Simulation summary

Q: What does MACE-MPA-0+D3(BJ) (machine-learned potential) give for MgZnSnSiO6 (R3)?
A: The unit-cell volume (hexagonal axes) is 308.5 Å³, the number of formula units Z is 3 and the volume per atom is 10.28 Å³.

Q: What does r2SCAN+U give for Cu₉Ta₁₀F₆₀ (No. 2)?
A: The cell volume V is 1125 Å³ and the number of formula units Z is 1.

Task: estimate the PET-MAD-S 1.6 (machine-learned potential) result for InAlAsSb (No. 115).
Answer: volume of the conventional unit cell 229.7 Å³ and number of formula units Z 2

Q: What does PET-OMat-S (machine-learned potential) give for Sc₅Sb₄Se (No. 71)?
A: The volume of the unit cell is 491.8 Å³ and the number of atoms in the cell is 20.

Task: estimate the MACE-MPA-0 (machine-learned potential) result for MgZnTi₂O₆ (No. 8).
Answer: volume of the conventional unit cell 240.2 Å³ and number of atoms in the cell 20

Q: What does r2SCAN give for ScMnBr5 (C2/c)?
A: The volume of the unit cell (Z = 4) is 924.4 Å³.

Task: estimate the HSE06 result for Ta₄Nb₇AsO₂₈F₄ (No. 35).
Answer: unit cell volume (Z = 2) 1044 Å³ and volume per atom 11.86 Å³

Q: What does r2SCAN give for CsNaTe (No. 129)?
A: The unit cell volume (Z = 2) is 243.9 Å³.

Task: estimate the PBEsol result for YHfGe (No. 129).
Answer: cell volume V (6 atoms) 132.7 Å³

Q: What does GFN1-xTB (tight binding) give for PtS (No. 131) (remark: doubtful: it relaxed to a cell whose proportions differ from the given one's by over 8%)?
A: The unit cell volume (Z = 2) is 74.53 Å³.

Q: What does rev-vdW-DF2 give for ZrSe₅ (No. 63)?
A: The conventional cell volume (Z = 4) is 629.0 Å³.

Q: What does r2SCAN+U give for 2H-BaMnO₃ (No. 194)?
A: The unit cell volume (10 atoms) is 136.9 Å³.